Computed values

r²SCAN+rVV10 shifted to the HSE06 gap predicts that SnSr2S4 (space group Pnma) has a refractive index at 589 nm (along a) of 2.12, a refractive index at 589 nm (along b) of 2.12 and a refractive index at 589 nm (along c) of 2.19. r²SCAN+rVV10 shifted to the HSE06 gap predicts that Na2FrPS4 (space group I-42m) has a refractive index at 589 nm (across c) of 1.99 and a refractive index at 589 nm (along c) of 1.98. r²SCAN+rVV10 shifted to the HSE06 gap predicts that Sr3CdBr6Cl2 (space group C2/m) has a refractive index at 589 nm (at 21° from c) of 1.77, a refractive index at 589 nm (at 18° from a) of 1.80 and a refractive index at 589 nm (along b) of 1.80. r²SCAN+U shifted to the HSE06 gap gives Cr2Ti3SbP6O24 (space group P1) a refractive index at 589 nm (at 58° from c) of 1.85, a refractive index at 589 nm (at 16° from a) of 1.87 and a refractive index at 589 nm (at 25° from b) of 2.04. r²SCAN shifted to the HSE06 gap gives yttrium fluoroselenide (space group P-6m2) a refractive index at 589 nm (across c) of 2.54 and a refractive index at 589 nm (along c) of 2.59. r²SCAN shifted to the HSE06 gap predicts that Zn3SrBa2F12 (space group R-3m) has a refractive index at 589 nm (across c) of 1.51 and a refractive index at 589 nm (along c) of 1.53. r²SCAN+rVV10 shifted to the HSE06 gap predicts that PuPbK2Br8 (space group P2/m) has a refractive index at 589 nm (at 40° from a) of 1.90, a refractive index at 589 nm (along b) of 2.00 and a refractive index at 589 nm (at 44° from c) of 2.13. r²SCAN shifted to the HSE06 gap gives Rb3GdSb2O6 (space group P-3m1) a refractive index at 589 nm (across c) of 1.94 and a refractive index at 589 nm (along c) of 1.86.